formula; symmetry; functional; calculated bandgap energy [eV]
PtZrSi; No. 62; HSE03; 0.00